Calculated properties

Compound & Symmetry & Theory & Remark & Result \\
\hline
CuO & P42/mmc & LDA & - & unit cell volume (Z = 2) 41.03 Å³; volume per atom 10.26 Å³ \\
CeIrCoSi2 & F222 & PBEsol & - & unit cell volume 939.2 Å³; number of formula units Z 12 \\
BaCu2Si & P63/mmc & PBEsol & - & volume of the unit cell (Z = 2) 164.9 Å³ \\
MgCd2Sn2Te5 & I-4m2 & AM05 & - & cell volume (Z = 2) 766.6 Å³ \\
orthorhombic Fe$_{2}$YGe$_{3}$ & Cmmm & r2SCAN & - & unit-cell volume 197.8 Å³; number of formula units Z 2 \\
trigonal Tl$_{2}$Al$_{2}$SSe$_{3}$ & P3m1 & HSE06 & - & volume of the unit cell 184.2 Å³; number of formula units Z 1; volume per atom 23.03 Å³ \\
monoclinic Ge$_{2}$SnS$_{2}$Te & Cm & r2SCAN & doubtful: it relaxed to a cell whose proportions differ from the given one's by over 8% & volume of the unit cell (12 atoms) 300.4 Å³ \\
Ba4NbV6O16 & I-43m & PBE+U & - & unit-cell volume 1097 Å³; number of atoms in the cell 54 \\
YIrIn & C2/m & HSE06 & - & unit cell volume (Z = 4) 264.5 Å³ \\
monoclinic GaAgTeS & Cc & r2SCAN+rVV10 & - & volume of the unit cell (16 atoms) 405.4 Å³; volume per atom 25.34 Å³ \\
Sn3N4 & I-43d & PBE & - & conventional cell volume 429.9 Å³; number of formula units Z 4; volume per atom 15.36 Å³ \\
monoclinic BaSiP$_{2}$O$_{8}$ & C2/m & PBEsol & - & conventional cell volume (24 atoms) 298.5 Å³ \\
tetragonal MoTiC & I-4m2 & PBE & - & conventional cell volume 155.9 Å³; number of atoms in the cell 12; volume per atom 12.99 Å³ \\
monoclinic Te$_{4}$AsP$_{3}$Se$_{2}$ & Cm & optPBE-vdW & - & unit cell volume 544.6 Å³; number of formula units Z 2 \\
Li2Pt3B & P4332 & BEEF-vdW & - & cell volume V (Z = 4) 324.5 Å³ \\
rhombohedral Sn$_{2}$MgCa$_{2}$Li$_{2}$Te$_{6}$ & R-3m & r2SCAN+rVV10 & - & cell volume (hexagonal axes, Z = 3) 1130 Å³ \\
CsCuBr4 & P21/c & r2SCAN+rVV10 & - & unit cell volume 404.3 Å³; number of atoms in the cell 12 \\
monoclinic Pt$_{3}$Y$_{5}$ & C2/c & r2SCAN & - & cell volume (Z = 4) 774.7 Å³ \\
tetragonal AuCuPd$_{2}$ & P4/mmm & EAM (force field) & - & volume of the conventional unit cell (Z = 1) 58.78 Å³ \\
rhombohedral YCa & R-3m & optB86b-vdW & - & volume of the conventional unit cell (hexagonal axes) 421.2 Å³; number of atoms in the cell 12; volume per atom 35.10 Å³ \\
Li3GaAlInO6 & Cm & PBE & - & unit cell volume (24 atoms) 235.8 Å³; volume per atom 9.826 Å³ \\
Na2ZnTe2 & P21/c & SevenNet-l3i5 (machine-learned potential) & - & unit cell volume 613.2 Å³; number of atoms in the cell 20 \\
trigonal strontium zinc niobate (Sr$_{3}$ZnNb$_{2}$O$_{9}$) & P-3m1 & r2SCAN & - & unit cell volume (15 atoms) 194.2 Å³ \\
orthorhombic SnSi$_{2}$O$_{6}$ & C222 & r2SCAN & - & volume of the unit cell (Z = 2) 290.1 Å³ \\